Calculated properties

| crystal | symmetry | system | method | result | lab value |
|---|---|---|---|---|---|
| Ca4SeS3 | No. 65 | - | r2SCAN+rVV10, harmonic | upper-to-lower edge frequency ratio of the lowest phonon band gap (r2SCAN, 1 if no gap) 1; r2SCAN zero-point vibrational energy 35.6 meV/atom; r2SCAN phonon entropy Sph(298 K) 233.6 J/(mol K) | - |
| double perovskite Ba2ScNbO6 | No. 225 | - | r2SCAN, harmonic | upper-to-lower edge frequency ratio of the lowest phonon band gap (r2SCAN, 1 if no gap) 1.06; r2SCAN zero-point vibrational energy 55.7 meV/atom; r2SCAN phonon entropy Sph(298 K) 231 J/(mol K); octahedral rotation mode frequency (r2SCAN, negative means imaginary) 109 cm^-1 | - |
| Ta2BSe2 | P-3m1 | - | r2SCAN+rVV10, harmonic | upper-to-lower edge frequency ratio of the lowest phonon band gap (r2SCAN, 1 if no gap) 2.23; r2SCAN zero-point vibrational energy 47.6 meV/atom; r2SCAN phonon entropy Sph(298 K) 136.5 J/(mol K) | - |
| C49 hafnium disilicide (HfSi2) | - | - | r2SCAN, harmonic | upper-to-lower edge frequency ratio of the lowest phonon band gap (r2SCAN, 1 if no gap) 1.17; r2SCAN zero-point vibrational energy 45.8 meV/atom; r2SCAN phonon entropy Sph(298 K) 74.7 J/(mol K) | - |
| Zr2N2S | No. 164 | element: N | r2SCAN+rVV10, harmonic | upper-to-lower edge frequency ratio of the lowest phonon band gap (r2SCAN, 1 if no gap) 1.08; r2SCAN zero-point vibrational energy 64.7 meV/atom; r2SCAN phonon entropy Sph(298 K) 96.0 J/(mol K); harmonic phonon specific heat Cph at 298 K using the r2SCAN functional 96.5 J/(mol K); mean vibration frequency of nitrogen atoms with the r²SCAN meta-GGA 539 cm^-1; square root of the one-axis MSD of nitrogen atoms at 298 K calculated with the r²SCAN functional 0.067 Å | - |
| beryllium carbonate (BeCO3) | No. 40 | - | r2SCAN, harmonic | upper-to-lower edge frequency ratio of the lowest phonon band gap (r2SCAN, 1 if no gap) 1.03; r2SCAN zero-point vibrational energy 128.4 meV/atom; r2SCAN phonon entropy Sph(298 K) 57.0 J/(mol K) | - |
| boron nitride (BN) | No. 71 | - | r2SCAN+D4, harmonic | upper-to-lower edge frequency ratio of the lowest phonon band gap (r2SCAN, 1 if no gap) 1; r2SCAN zero-point vibrational energy 153.6 meV/atom; r2SCAN phonon entropy Sph(298 K) 9.4 J/(mol K); harmonic phonon specific heat Cph at 298 K using the r2SCAN functional 18.4 J/(mol K) | BN (hexagonal, P63/mmc): standard entropy 14.8 J/(mol K) (298 K); BN (phase not stated): heat capacity 19.71 J/(mol K) (298 K) |
| rubidium lithium gallium fluoride (Rb2LiGaF6) | No. 225 | - | r2SCAN, harmonic | upper-to-lower edge frequency ratio of the lowest phonon band gap (r2SCAN, 1 if no gap) 1.05; r2SCAN zero-point vibrational energy 43.6 meV/atom; r2SCAN phonon entropy Sph(298 K) 276 J/(mol K); harmonic phonon specific heat Cph at 298 K using the r2SCAN functional 220 J/(mol K) | - |
| intermetallic MgPd2Ag | No. 123 | - | r2SCAN, harmonic | upper-to-lower edge frequency ratio of the lowest phonon band gap (r2SCAN, 1 if no gap) 1.37; r2SCAN zero-point vibrational energy 28.4 meV/atom; r2SCAN phonon entropy Sph(298 K) 146.8 J/(mol K) | - |
| yttrium nickel silicide (YNiSi) | No. 187 | - | r2SCAN, harmonic | upper-to-lower edge frequency ratio of the lowest phonon band gap (r2SCAN, 1 if no gap) 1.27; r2SCAN zero-point vibrational energy 35.3 meV/atom; r2SCAN phonon entropy Sph(298 K) 93.6 J/(mol K) | - |
| cubic antiperovskite Sr3BiN | - | element: Sr | r2SCAN, harmonic | upper-to-lower edge frequency ratio of the lowest phonon band gap (r2SCAN, 1 if no gap) 1.1; r2SCAN zero-point vibrational energy 26.4 meV/atom; r2SCAN phonon entropy Sph(298 K) 202.5 J/(mol K); harmonic phonon specific heat Cph at 298 K using the r2SCAN functional 118.0 J/(mol K); mean vibration frequency of strontium atoms with the r²SCAN meta-GGA 109 cm^-1; square root of the one-axis MSD of strontium atoms at 298 K calculated with the r²SCAN functional 0.110 Å | - |
| LiLuO2 | I41/amd | element: Li | r2SCAN, harmonic | upper-to-lower edge frequency ratio of the lowest phonon band gap (r2SCAN, 1 if no gap) 1; r2SCAN zero-point vibrational energy 55.6 meV/atom; r2SCAN phonon entropy Sph(298 K) 91.6 J/(mol K); harmonic phonon specific heat Cph at 298 K using the r2SCAN functional 82.0 J/(mol K); mean vibration frequency of lithium atoms with the r²SCAN meta-GGA 279 cm^-1; square root of the one-axis MSD of lithium atoms at 298 K calculated with the r²SCAN functional 0.167 Å | - |
| half-Heusler TiIrSb | - | element: Sb | r2SCAN, harmonic | upper-to-lower edge frequency ratio of the lowest phonon band gap (r2SCAN, 1 if no gap) 1.11; r2SCAN zero-point vibrational energy 33.7 meV/atom; r2SCAN phonon entropy Sph(298 K) 93.9 J/(mol K); mean vibration frequency of antimony atoms with the r²SCAN meta-GGA 166 cm^-1; Sb-sublattice mean force constant at the r2SCAN level 217 N/m; square root of the one-axis MSD of antimony atoms at 0 K calculated with the r²SCAN functional 0.0312 Å | - |
| Y3Bi5Se12 | R3m | - | r2SCAN+rVV10, harmonic | upper-to-lower edge frequency ratio of the lowest phonon band gap (r2SCAN, 1 if no gap) 1; r2SCAN zero-point vibrational energy 21.7 meV/atom; r2SCAN phonon entropy Sph(298 K) 850 J/(mol K); harmonic phonon specific heat Cph at 298 K using the r2SCAN functional 484 J/(mol K) | - |
| gadolinium iridium hydride (GdIrH6) | No. 216 | element: H | harmonic phonons (r2SCAN, with PBEsol's Born charges) | upper-to-lower edge frequency ratio of the lowest phonon band gap (r2SCAN, 1 if no gap) 1.05; r2SCAN zero-point vibrational energy 168.0 meV/atom; r2SCAN phonon entropy Sph(298 K) 104.8 J/(mol K); harmonic phonon specific heat Cph at 298 K using the r2SCAN functional 86.4 J/(mol K); mean vibration frequency of hydrogen atoms with the r²SCAN meta-GGA 1164 cm^-1; H-sublattice mean force constant at the r2SCAN level 101 N/m | - |
| potassium strontium bismuth oxide (KSr3BiO6) | No. 167 | element: Sr | r2SCAN, harmonic | upper-to-lower edge frequency ratio of the lowest phonon band gap (r2SCAN, 1 if no gap) 1.03; r2SCAN zero-point vibrational energy 47.6 meV/atom; r2SCAN phonon entropy Sph(298 K) 288 J/(mol K); mean vibration frequency of strontium atoms with the r²SCAN meta-GGA 128 cm^-1; Sr-sublattice mean force constant at the r2SCAN level 100 N/m; square root of the one-axis MSD of strontium atoms at 0 K calculated with the r²SCAN functional 0.0417 Å | - |
| intermetallic MgPt | No. 123 | - | r2SCAN, harmonic | upper-to-lower edge frequency ratio of the lowest phonon band gap (r2SCAN, 1 if no gap) 1.78; r2SCAN zero-point vibrational energy 35.0 meV/atom; r2SCAN phonon entropy Sph(298 K) 65.4 J/(mol K) | - |
| Ca2Si | Fm-3m | - | r2SCAN+rVV10, harmonic | upper-to-lower edge frequency ratio of the lowest phonon band gap (r2SCAN, 1 if no gap) 1; r2SCAN zero-point vibrational energy 33.1 meV/atom; r2SCAN phonon entropy Sph(298 K) 93.6 J/(mol K); harmonic phonon specific heat Cph at 298 K using the r2SCAN functional 69.9 J/(mol K) | - |
| lanthanum zirconium tantalum oxide (LaZrTaO6) | No. 150 | - | r2SCAN, harmonic | upper-to-lower edge frequency ratio of the lowest phonon band gap (r2SCAN, 1 if no gap) 1.04; r2SCAN zero-point vibrational energy 63.2 meV/atom; r2SCAN phonon entropy Sph(298 K) 194.4 J/(mol K) | - |
| barium copper arsenide (BaCu2As4) | No. 139 | element: Ba | r2SCAN, harmonic | upper-to-lower edge frequency ratio of the lowest phonon band gap (r2SCAN, 1 if no gap) 1.03; r2SCAN zero-point vibrational energy 24.1 meV/atom; r2SCAN phonon entropy Sph(298 K) 297.5 J/(mol K); harmonic phonon specific heat Cph at 298 K using the r2SCAN functional 167.3 J/(mol K); mean vibration frequency of barium atoms with the r²SCAN meta-GGA 48 cm^-1; square root of the one-axis MSD of barium atoms at 298 K calculated with the r²SCAN functional 0.183 Å | - |
| MgF2 | P-31m | - | r2SCAN, harmonic | upper-to-lower edge frequency ratio of the lowest phonon band gap (r2SCAN, 1 if no gap) 1; r2SCAN zero-point vibrational energy 60.9 meV/atom; r2SCAN phonon entropy Sph(298 K) 54.9 J/(mol K); harmonic phonon specific heat Cph at 298 K using the r2SCAN functional 60.0 J/(mol K) | MgF2 (P42/mnm): heat capacity 61.6 J/(mol K) (298 K); MgF2 (sellaite, P42/mnm): standard entropy 57.22 J/(mol K) (298 K) |
| niobium pentachloride (NbCl5) | No. 2 | - | r2SCAN+rVV10, harmonic | upper-to-lower edge frequency ratio of the lowest phonon band gap (r2SCAN, 1 if no gap) 1.08; r2SCAN zero-point vibrational energy 34.7 meV/atom; r2SCAN phonon entropy Sph(298 K) 210.0 J/(mol K); harmonic phonon specific heat Cph at 298 K using the r2SCAN functional 136.8 J/(mol K) | NbCl5 (C2/m): standard entropy 210.5 J/(mol K) (single crystal, 298 K), heat capacity 148.1 J/(mol K) (single crystal, 298 K) |
| intermetallic LaErAl4 | No. 191 | - | r2SCAN, harmonic | upper-to-lower edge frequency ratio of the lowest phonon band gap (r2SCAN, 1 if no gap) 1; r2SCAN zero-point vibrational energy 35.7 meV/atom; r2SCAN phonon entropy Sph(298 K) 187.2 J/(mol K) | - |
| C11b Zr2Cu | - | - | r2SCAN, harmonic | upper-to-lower edge frequency ratio of the lowest phonon band gap (r2SCAN, 1 if no gap) 1; r2SCAN zero-point vibrational energy 25.1 meV/atom; r2SCAN phonon entropy Sph(298 K) 114.6 J/(mol K) | - |